Crystal  Space group  Case  Theory  Remark  Result
orthorhombic CaZr(PO₄)₂  Pnma, No. 62  -  r2SCAN meta-GGA  -  average Ca Bader charge 1.67 e; average Zr Bader charge 2.81 e; average P Bader charge 3.89 e; average O Bader charge -1.53 e
monoclinic La₃YN₄  P2/c, No. 13  -  r2SCAN meta-GGA  -  nearest-neighbour bond length d(Y–N) 2.50 Å; nearest-neighbour bond length d(La–N) 2.57 Å
rhombohedral CaReBr₆  R-3, No. 148  -  r2SCAN+rVV10  -  volume 29.0 Å^3/atom
scheelite-type HfSiO₄  I4₁/a, No. 88  -  r2SCAN meta-GGA  -  STH binding energy 0.48 eV; separation between the STH level and the top of the valence band 1.57 eV
molybdenite (MoS₂)  P6₃/mmc, No. 194  C-Ti pair (C_S–Ti_Mo)  HSE06 hybrid DFT  -  total magnetisation (charge state 0) 0 μB; total magnetisation (charge state -1) 1 μB; total magnetisation (charge state -2) 0 μB
monoclinic PdAsSe₃  P2₁/m, No. 11  -  HSE06 hybrid DFT  -  calculated energy gap 0.00 eV
GaCr3VTe8  R3m  -  r2SCAN+rVV10  -  V_zz(Ga) 0.35 ×10²¹ V/m²; EFG asymmetry parameter η at the Ga site 0.00; absolute value of eQV_zz/h at the gallium nucleus 1.45 MHz; highest Ga NQR frequency 0.723 MHz; V_zz(Cr) 0.67 ×10²¹ V/m²; EFG asymmetry parameter η at the Cr site 0.72
tetragonal Rb₂CdGeTe₄  I-42m, No. 121  -  HSE06 hybrid DFT  -  net spin moment 0.00 μB/atom
tetragonal ZrNb₂Pd₉  I4/mmm, No. 139  (001) face  r2SCAN meta-GGA  -  surface energy σ 1.98 J/m²
orthorhombic WFeB₂  Pnma, No. 62  +2% uniaxial deformation along [001]  AM05  -  DOS within ~0.4 eV of E_F 0.515 states/eV per atom
rhombohedral NaNbN₂  R-3m, No. 166  -  HSE06 with spin–orbit coupling  -  intrinsic Seebeck coefficient along the a axis at 900 K 343 μV/K; thermoelectric power of the undoped crystal parallel to the c axis at 900 K -792 μV/K
Immm Na2PtO2(011) on R-3c AlF3(01-12)  -  -  r2SCAN+rVV10 with HSE06 band edges  -  valence band discontinuity ΔE_v (positive if higher in the film) 9.11 eV; conduction band discontinuity ΔE_c (positive if higher in the film) 1.55 eV
Ni6InO8  Fm-3m  -  MACE-MPA-0 (machine-learned potential)  -  isotropic aggregate V_P 4.871 km/s; S-wave velocity of the polycrystalline material 2.196 km/s; θ_D from elastic constants 311.6 K
monoclinic Ti₆CN₅  C2/m, No. 12  -  r2SCAN meta-GGA  -  elastic constant C44 215 GPa; elastic constant C55 212 GPa; elastic constant C66 201 GPa; elastic constant C15 -12.3 GPa; elastic constant C25 15.9 GPa; elastic constant C35 4.4 GPa
spinel Yb₂MnSe₄  -  -  r2SCAN+rVV10  -  density of states at the Fermi level 0.58 per eV per atom
trigonal SrMg₂Sb₂  P-3m1, No. 164  Mg interstitial (Mgᵢ), at the defect's most favorable μ limit  r2SCAN+rVV10 with HSE06 band edges  further charges may be stable  formation energy for E_F in the middle of the band gap 0.96 eV
triclinic ZnAuF₅  P-1, No. 2  electrons  r2SCAN with spin–orbit coupling  -  highest power factor normalised by the relaxation time at 300 K 13 ×10¹⁰ W/(m K² s); highest power factor normalised by the relaxation time at 600 K 22 ×10¹⁰ W/(m K² s); highest power factor normalised by the relaxation time at 900 K 23 ×10¹⁰ W/(m K² s)
triclinic C₃₂H₁₆Cl₂N₈Sn  P-1, No. 2  -  r2SCAN+rVV10  -  distance to the convex hull 215 meV atom⁻¹; atomisation energy per atom 5.57 eV/atom; ρ 1.84 g/cm³; ΔE_f with SOC -0.001 eV/atom
rhombohedral CaCu₂Al  R3m, No. 160  (11-20) face, 6.3-Å-thick slab  HSE06 hybrid DFT  -  DOS within ~0.2 eV of E_F 0.367 states/eV per atom
hexagonal AgZn₃  P-6m2, No. 187  -  r2SCAN meta-GGA  -  real part ε_1 of the complex permittivity for 633 nm light -19; Im(ε) at 633 nm 31
monoclinic C₅H₉LiO₂  P2₁/c, No. 14  -  r2SCAN with spin–orbit coupling  -  spin-orbit-induced spin splitting in the valence band 0.00 meV; spin-splitting parameter α of the valence band 0.00 eV Å; conduction-electron spin splitting 0.00 meV; linear spin-splitting coefficient of the conduction band 0.00 eV Å
tetragonal Cs₂AlCl₅  I4mm, No. 107  -  PET-OMAD-S (machine-learned potential)  -  ΔH_f -1.88 eV/atom
monoclinic GaTe  -  electrons  r2SCAN with spin–orbit coupling  -  maximum power factor divided by relaxation time at 600 K with a Seebeck coefficient magnitude of at least 100 μV/K 33 ×10¹⁰ W/(m K² s)
Fm-3m TaN(100) on Pm-3m RbCaF3(100)  -  -  r2SCAN+rVV10 with HSE06 band edges  this method failed a lab check: a barrier's change between two metals on one substrate  electron barrier height 0.799 eV; hole barrier height 7.92 eV
rhombohedral AmHf(BO₃)₂  R-3c, No. 167  -  r2SCAN meta-GGA  -  occupation n_6d per Am atom 0.8; centroid of the occupied Am 6d PDOS (E_VBM = 0) -6.99 eV; occupation n_5f per Am atom 6.9; centroid of the occupied Am 5f PDOS (E_VBM = 0) -0.10 eV; occupation n_5d per Hf atom 1.7; centroid of the occupied Hf 5d PDOS (E_VBM = 0) -7.90 eV
4H-SnS₂  P6₃mc, No. 186  T/K = 600  r2SCAN+rVV10  -  lattice contribution to the thermal conductivity parallel to a 7.4 W/m·K; κ_lat (b axis) 7.4 W/m·K; phonon thermal conductivity parallel to c 0.95 W/m·K
tetragonal Mg₂NiAu  P4/mmm, No. 123  -  r2SCAN meta-GGA  -  volume-normalized absorption cross section of a small nanosphere in water (400–700 nm) 15 μm²/μm³; volume-normalized absorption cross section of a small nanosphere in water (700–1350 nm) 3.8 μm²/μm³
trigonal BaTiIrO₆  P312, No. 149  T/K = 300  r2SCAN meta-GGA  -  cubic-to-harmonic force ratio in percent at classical thermal displacements 16; percentage of the inverse lifetime of heat-carrying phonons due to four-phonon collisions 10; coherence contribution to lattice thermal conductivity in percent 7
Mg2In9Ga  P4/mmm  -  r2SCAN meta-GGA  -  occupation n_5s per In atom 1.3; normalized first moment of the occupied In 5s projected density of states about E_F -4.80 eV; occupation n_5p per In atom 2.0; normalized first moment of the occupied In 5p projected density of states about E_F -3.54 eV; occupation n_4s per Ga atom 1.5; normalized first moment of the occupied Ga 4s projected density of states about E_F -4.78 eV
KCdBO3  P63/mmc  -  HSE06 hybrid DFT  -  calculated energy gap 4.02 eV
monoclinic Sc₃In₂Se₆  C2/m, No. 12  -  r2SCAN+rVV10  -  bulk modulus 45 GPa
tetragonal Ti₅In₄Al  P4/mmm, No. 123  (101) face, 8.7-Å-thick slab  HSE06 hybrid DFT  -  calculated energy gap 0.00 eV